amorphous Sn$_{27.6}$Zn$_6$Hf$_{1.8}$O$_{64.7}$ by r2SCAN+rVV10 (remark: a learned potential made the glass) => material density 6.678 g/cm³, E-modulus 122.214 GPa, avg. CN of cations 5.731, mean bond length ⟨d⟩ 2.063 Å, formation energy per atom -1.826 eV atom⁻¹
ScVRh$_2$ (Fm-3m) by r²SCAN => D$_{calc}$ 8.19 g/cm³, energy above the convex hull of competing phases 117 meV atom⁻¹, cohesive energy (E$_{coh}$) 5.54 eV atom⁻¹, electronic density of states at the Fermi level N(E$_F$) 0.60 per eV per atom
amorphous CoFeB (atomic ratio Co:Fe:B = 59:15:26) by r²SCAN (remark: a learned potential made the glass) => material density 8.01 g/cm³
CaNi$_2$Si$_2$ (I4/mmm) by r²SCAN => D$_{calc}$ 4.70 g/cm³, energy above the convex hull of competing phases -40 meV atom⁻¹, cohesive energy (E$_{coh}$) 4.79 eV atom⁻¹, electronic density of states at the Fermi level N(E$_F$) 0.54 per eV per atom
amorphous Si$_{19.8}$Al$_{16.2}$O$_{64}$ by r2SCAN+rVV10 (remark: a learned potential made the glass) => material density 2.57 g/cm³
powellite (CaMoO$_4$) by r²SCAN => D$_{calc}$ 4.28 g/cm³, energy above the convex hull of competing phases -184 meV atom⁻¹, cohesive energy (E$_{coh}$) 5.92 eV atom⁻¹; vs experiment: density = 4.23 g/cm³ (powellite)
amorphous Fe83P17 by r²SCAN (remark: a learned potential made the glass; some cells are partly ordered) => material density 7.20 g/cm³
Rh$_2$AlB$_2$ (I4/mmm) by r²SCAN => D$_{calc}$ 7.696 g/cm³, mean nearest-neighbour (NN) spacing 2.228 Å, unit-cell parameter a 2.986 Å, cell parameter along the c axis 12.32 Å, average distance from the Al site to its 8 nearest neighbors 2.602 Å
amorphous GeSbTeSe (atomic ratio Ge:Sb:Te:Se = 35:14:22:29) by r2SCAN+rVV10 (remark: a learned potential made the glass) => material density 5.292 g/cm³, E-modulus 28.074 GPa, mean coordination number ⟨r⟩ 2.903, mean bond length ⟨d⟩ 2.638 Å, formation energy per atom -0.051 eV atom⁻¹
Ag$_3$CuSe$_2$ (Ibam) by r²SCAN => D$_{calc}$ 7.41 g/cm³; vs experiment: Ag1.5Cu0.5Se (alloy, fcc, Fm-3m): density = 7.95 g/cm³ (523 K, X-ray diffraction)
TiAs (P6$_3$/mmc) by r²SCAN => D$_{calc}$ 5.90 g/cm³, energy above the convex hull of competing phases -156 meV atom⁻¹, cohesive energy (E$_{coh}$) 4.84 eV atom⁻¹, electronic density of states at the Fermi level N(E$_F$) 0.47 per eV per atom
amorphous Zn51In33Mg16 oxide by r2SCAN+rVV10 (remark: a learned potential made the glass) => material density 5.654 g/cm³, E-modulus 100.848 GPa, avg. CN of cations 4.659, mean bond length ⟨d⟩ 2.056 Å, formation energy per atom -1.800 eV atom⁻¹
Sm3ZnO (Cmcm) by r²SCAN => D$_{calc}$ 7.92 g/cm³, electronic density of states at the Fermi level N(E$_F$) 0.68 per eV per atom
Mg$_3$HfZrTiN$_6$ (C2) by r²SCAN => D$_{calc}$ 6.060 g/cm³, mean nearest-neighbour (NN) spacing 2.159 Å, unit-cell parameter a 5.435 Å, length of lattice vector b 9.421 Å, cell parameter along the c axis 5.390 Å, lattice angle β of the conventional cell 109.5 degrees
Cr$_3$Ga (P4/mmm) by r²SCAN => D$_{calc}$ 6.90 g/cm³, cohesive energy (E$_{coh}$) 3.36 eV atom⁻¹, electronic density of states at the Fermi level N(E$_F$) 0.141 per eV per atom
Ti$_3$B$_4$C (P6$_3$/mmc) by r²SCAN => D$_{calc}$ 4.62 g/cm³, energy above the convex hull of competing phases 9 meV atom⁻¹, cohesive energy (E$_{coh}$) 6.88 eV atom⁻¹, electronic density of states at the Fermi level N(E$_F$) 0.12 per eV per atom
Ag$_5$Te$_3$ (I4/mcm) by r2SCAN+rVV10 => D$_{calc}$ 7.86 g/cm³, energy above the convex hull of competing phases 64 meV atom⁻¹, cohesive energy (E$_{coh}$) 2.93 eV atom⁻¹, electronic density of states at the Fermi level N(E$_F$) 0.15 per eV per atom; vs experiment: Ag5Te3 (stützite, P6/mmm): density = 8 g/cm³ (measured on natural mineral)
Y$_8$ThC$_2$N$_4$F$_6$ (C2/m) by r²SCAN => D$_{calc}$ 6.08 g/cm³, energy above the convex hull of competing phases 28 meV atom⁻¹, cohesive energy (E$_{coh}$) 6.31 eV atom⁻¹, electronic density of states at the Fermi level N(E$_F$) 0.14 per eV per atom
Y2Hf2N3 (R-3m) by r²SCAN => D$_{calc}$ 9.14 g/cm³, energy above the convex hull of competing phases 123 meV atom⁻¹, cohesive energy (E$_{coh}$) 6.64 eV atom⁻¹, electronic density of states at the Fermi level N(E$_F$) 0.49 per eV per atom
PdIn$_2$Br$_4$Cl$_2$ (I4/mmm) by GGA-PBEsol => D$_{calc}$ 5.038 g/cm³, mean nearest-neighbour (NN) spacing 2.638 Å, unit-cell parameter a 7.056 Å, cell parameter along the c axis 9.620 Å, average distance from the In site to its 12 nearest neighbors 3.487 Å
TaCoB2 (Cmcm) by r²SCAN => D$_{calc}$ 11.61 g/cm³, cohesive energy (E$_{coh}$) 6.87 eV atom⁻¹, electronic density of states at the Fermi level N(E$_F$) 0.263 per eV per atom
Cd$_4$Zn$_4$SeS$_7$ (P1) by r2SCAN+rVV10 => D$_{calc}$ 4.71 g/cm³, energy above the convex hull of competing phases 11 meV atom⁻¹, cohesive energy (E$_{coh}$) 3.12 eV atom⁻¹
In4Bi (P-3m1) by r2SCAN+rVV10 => D$_{calc}$ 8.16 g/cm³
CuGaSi$_2$As$_4$ (I-4) by r²SCAN => D$_{calc}$ 4.83 g/cm³, cohesive energy (E$_{coh}$) 3.65 eV atom⁻¹